Simulation summary

## TbOsB₄ in Pbam, no. 55
r2SCAN results
nearest neighbours (B–B): 1.71 Å
nearest neighbours (Os–B): 2.26 Å
nearest neighbours (Tb–B): 2.65 Å

## La₂Ag₃ZnIn₄ in P4̄m2, no. 115
r2SCAN results
nearest neighbours (Ag–In): 2.66 Å
nearest neighbours (Zn–In): 2.73 Å
nearest neighbours (La–In): 3.49 Å

## CsKHg₂Sb₂ in P3̄m1, no. 164
r²SCAN+rVV10 results
nearest neighbours (Hg–Sb): 2.80 Å
nearest neighbours (K–Hg): 3.66 Å
nearest neighbours (Cs–Sb): 3.99 Å

## La3Fe13B2 in P6/mmm
r2SCAN results
nearest neighbours (Fe–B): 2.13 Å
nearest neighbours (Fe–Fe): 2.52 Å
nearest neighbours (La–Fe): 3.01 Å

## V₁₂Rh₃Ir in Pmmm, no. 47
r2SCAN results
nearest neighbours (V–V): 2.37 Å
nearest neighbours (V–Ir): 2.65 Å
nearest neighbours (V–Rh): 2.65 Å

## V3FePt12 in P4/mmm
r2SCAN results
nearest neighbours (V–Pt): 2.74 Å
nearest neighbours (Fe–Pt): 2.75 Å
nearest neighbours (Pt–Pt): 2.75 Å

## RbNa₂LiF₄ in Cmcm, no. 63
r2SCAN results
nearest neighbours (Li–F): 1.81 Å
nearest neighbours (Na–F): 2.25 Å
nearest neighbours (Rb–F): 2.81 Å

## VCrRh₂ in P4/mmm, no. 123
r2SCAN results
nearest neighbours (Cr–Rh): 2.64 Å
nearest neighbours (V–Rh): 2.64 Å

## AuSnSb₂ in Cmmm, no. 65
r²SCAN+rVV10 results
nearest neighbours (Au–Sb): 2.79 Å
nearest neighbours (Au–Sn): 2.95 Å

## Hf₃RhPd₂Al₃ in P6̄2m, no. 189
r2SCAN results
nearest neighbours (Rh–Al): 2.53 Å
nearest neighbours (Pd–Al): 2.70 Å
nearest neighbours (Hf–Pd): 2.80 Å

## PrBi₂O₄Cl in P4/mmm, no. 123
r2SCAN results
nearest neighbours (Bi–O): 2.24 Å
nearest neighbours (Pr–O): 2.47 Å
nearest neighbours (Bi–Cl): 3.42 Å

## YMgSb in I4/mmm
r²SCAN+rVV10 results
nearest neighbours (Mg–Sb): 3.04 Å
nearest neighbours (Y–Sb): 3.06 Å

## RbKPoSe₄ in Cm, no. 8
r²SCAN+rVV10 results
nearest neighbours (Se–Se): 2.39 Å
nearest neighbours (Po–Se): 2.89 Å
nearest neighbours (K–Se): 3.42 Å
nearest neighbours (Rb–Se): 3.43 Å

## Ba12Rh2Au5 in C2/m
r2SCAN results
nearest neighbours (Ba–Rh): 2.96 Å
nearest neighbours (Ba–Au): 3.14 Å

## LaCuSb in P6̄m2, no. 187
r2SCAN results
nearest neighbours (Cu–Sb): 2.55 Å
nearest neighbours (La–Cu): 3.38 Å

## Sr2PdSn in Amm2
r2SCAN results
nearest neighbours (Pd–Sn): 2.67 Å
nearest neighbours (Sr–Pd): 3.28 Å
nearest neighbours (Sr–Sn): 3.29 Å

## In7AlAs8 in F-43m
r²SCAN+rVV10 results
nearest neighbours (Al–As): 2.50 Å
nearest neighbours (In–As): 2.61 Å

## Ca₂Pt₂Ag in Immm, no. 71
r2SCAN results
nearest neighbours (Pt–Pt): 2.62 Å
nearest neighbours (Pt–Ag): 2.73 Å
nearest neighbours (Ca–Pt): 2.95 Å

## MgCdS₂ in Cm, no. 8
r2SCAN results
nearest neighbours (Mg–S): 2.44 Å
nearest neighbours (Cd–S): 2.54 Å

## SrCaGe₄ in Immm, no. 71
r2SCAN results
nearest neighbours (Ge–Ge): 2.50 Å
nearest neighbours (Ca–Ge): 3.22 Å
nearest neighbours (Sr–Ge): 3.33 Å

## Rb₃Ce₂ThSe₆ in C2/m, no. 12
r²SCAN+rVV10 results
nearest neighbours (Th–Se): 2.94 Å
nearest neighbours (Ce–Se): 3.02 Å
nearest neighbours (Rb–Se): 3.41 Å

## Rb₂K₃TeO₆ in C2/m, no. 12
r2SCAN results
nearest neighbours (Te–O): 1.94 Å
nearest neighbours (K–O): 2.63 Å
nearest neighbours (Rb–O): 2.82 Å

## Na2TlBiI6 in R3
r²SCAN+rVV10 results
nearest neighbours (Bi–I): 3.08 Å
nearest neighbours (Na–I): 3.15 Å
nearest neighbours (Tl–I): 3.38 Å

## RuPd₃Al₄ in P4/mmm, no. 123
r2SCAN results
nearest neighbours (Ru–Al): 2.55 Å
nearest neighbours (Pd–Al): 2.64 Å